Crystal; Symmetry; Functional; Mean atomic volume [Å³ per atom]
cubic Li7CrN4; P-43m, cubic; r2SCAN; 9.0
orthorhombic ScMgZn2; Cmcm, orthorhombic; r2SCAN; 17.7